First-principles data

corundum (alumina), v_{Al}–F_{O} complex | DFT-HSE06 (remark: v_Al can rearrange into a lower defect) | pair binding energy for F_{O}^{+1} + v_{Al}^{-1} ⇌ (F_{O}–v_{Al})^{0} (energy cost of separating the pair) 1.61 eV | pair binding energy for F_{O}^{+1} + v_{Al}^{-2} ⇌ (F_{O}–v_{Al})^{-1} (energy cost of separating the pair) 1.70 eV | pair binding energy for F_{O}^{+1} + v_{Al}^{-3} ⇌ (F_{O}–v_{Al})^{-2} (energy cost of separating the pair) 1.83 eV
monoclinic HfO2 (P21/c), Al on Hf's site next to Nb on Hf's site | DFT-r2SCAN | pair binding energy for Al_{Hf}^{0} + Nb_{Hf}^{+1} ⇌ (Al_{Hf}–Nb_{Hf})^{+1} (energy cost of separating the pair) 0.22 eV | pair binding energy for Al_{Hf}^{-1} + Nb_{Hf}^{+1} ⇌ (Al_{Hf}–Nb_{Hf})^{0} (energy cost of separating the pair) 0.42 eV | pair binding energy for Al_{Hf}^{-1} + Nb_{Hf}^{0} ⇌ (Al_{Hf}–Nb_{Hf})^{-1} (energy cost of separating the pair) 0.09 eV | pair binding energy for Al_{Hf}^{-1} + Nb_{Hf}^{-1} ⇌ (Al_{Hf}–Nb_{Hf})^{-2} (energy cost of separating the pair) -0.09 eV
diamond-cubic Ge (Fd-3m), Bi on Ge's site next to Ga on Ge's site | DFT-HSE06 | pair binding energy for Bi_{Ge}^{+1} + Ga_{Ge}^{-1} ⇌ (Bi_{Ge}–Ga_{Ge})^{0} (energy cost of separating the pair) 0.44 eV
hexagonal gallium nitride, F_{i}–F_{i} complex | DFT-HSE06 (remark: the host may rearrange around F_i–F_i(0); F_i can rearrange into a lower defect) | pair binding energy for neutral defects (energy cost of separating the pair) 2.24 eV
3C-silicon carbide, v_{C}–Al_{Si} complex | DFT-HSE06 | pair binding energy for Fermi energy at mid-gap (energy cost of separating the pair) 1.61 eV | pair binding energy for Fermi energy at the conduction band edge (energy cost of separating the pair) 0.86 eV
bixbyite indium oxide, Zr_{In}–Mo_{In} complex | DFT-r2SCAN | pair binding energy for Mo_{In}^{+3} + Zr_{In}^{+1} ⇌ (Mo_{In}–Zr_{In})^{+4} (energy cost of separating the pair) -0.90 eV | pair binding energy for Mo_{In}^{+2} + Zr_{In}^{+1} ⇌ (Mo_{In}–Zr_{In})^{+3} (energy cost of separating the pair) -0.61 eV | pair binding energy for Mo_{In}^{+1} + Zr_{In}^{+1} ⇌ (Mo_{In}–Zr_{In})^{+2} (energy cost of separating the pair) -0.29 eV
2H-aluminum nitride, Ge_{Al}–Ge_{Al} complex | DFT-HSE06 (remark: the host may rearrange around Ge_Al–Ge_Al(-2)) | pair binding energy for Fermi energy at the conduction band edge (energy cost of separating the pair) 0.09 eV
zinc-blende SiGe (F-43m), interstitial H next to interstitial H, an ordered alloy | DFT-HSE06 | pair binding energy for H_{i}^{-1} + H_{i}^{+1} ⇌ (H_{i}–H_{i})^{0} (energy cost of separating the pair) 1.90 eV
cubic scandium oxide (Ia-3, no. 206), H_{i}–Mg_{Sc} complex | PBE0 | pair binding energy for Mg_{Sc}^{0} + H_{i}^{+1} ⇌ (Mg_{Sc}–H_{i})^{+1} (energy cost of separating the pair) 0.24 eV | pair binding energy for Mg_{Sc}^{-1} + H_{i}^{+1} ⇌ (Mg_{Sc}–H_{i})^{0} (energy cost of separating the pair) 0.55 eV | pair binding energy for Mg_{Sc}^{-1} + H_{i}^{-1} ⇌ (Mg_{Sc}–H_{i})^{-2} (energy cost of separating the pair) -0.21 eV
low quartz (silica), v_{Si}–C_{Si} complex | PBE0 (remark: C_Si–v_Si(-4) may not be converged; C_Si–v_Si can rearrange into a lower defect; v_Si(-4) may not be converged) | pair binding energy for C_{Si}^{0} + v_{Si}^{-4} ⇌ (C_{Si}–v_{Si})^{-4} (energy cost of separating the pair) 0.92 eV
zinc-blende indium phosphide (F-43m, no. 216), v_{In}–Mg_{In} complex | DFT-HSE06 (remark: Mg_In–v_In can rearrange into a lower defect; v_In can rearrange into a lower defect) | pair binding energy for Mg_{In}^{-1} + v_{In}^{-2} ⇌ (Mg_{In}–v_{In})^{-3} (energy cost of separating the pair) -0.38 eV
zinc-blende GaSb (F-43m), Ga on Sb's site next to a vacancy of Sb | DFT-HSE06 (remark: Ga_Sb–v_Sb(0) may not be converged; Ga_Sb–v_Sb can rearrange into a lower defect; Ga_Sb(-1) may not be converged; v_Sb can rearrange into a lower defect) | pair binding energy for Ga_{Sb}^{-1} + v_{Sb}^{+1} ⇌ (Ga_{Sb}–v_{Sb})^{0} (energy cost of separating the pair) 0.51 eV
HfSiO4 (I41/amd), B on Si's site next to F on O's site | DFT-r2SCAN (remark: the host may rearrange around F_O(-1)) | pair binding energy for B_{Si}^{-1} + F_{O}^{-1} ⇌ (B_{Si}–F_{O})^{-2} (energy cost of separating the pair) -0.29 eV
monoclinic zirconia (P21/c, no. 14), N_{O}–F_{O} complex | PBE0 (remark: F_O–N_O(+5) may not be converged) | pair binding energy for F_{O}^{+1} + N_{O}^{+4} ⇌ (F_{O}–N_{O})^{+5} (energy cost of separating the pair) -0.54 eV
2H-tungsten diselenide (P63/mmc, no. 194), H_{i}–P_{Se} complex | DFT-r2SCAN | pair binding energy for P_{Se}^{-1} + H_{i}^{+1} ⇌ (P_{Se}–H_{i})^{0} (energy cost of separating the pair) 1.37 eV
ZnTe (F-43m), Al on Zn's site next to Cl on Te's site | DFT-HSE06 (remark: Al_Zn–Cl_Te(-2) can rearrange into a lower defect; the host may rearrange around Al_Zn–Cl_Te(-2); Al_Zn–Cl_Te can rearrange into a lower defect; the host may rearrange around Cl_Te(-1)) | pair binding energy for Fermi energy at the conduction band edge (energy cost of separating the pair) 0.84 eV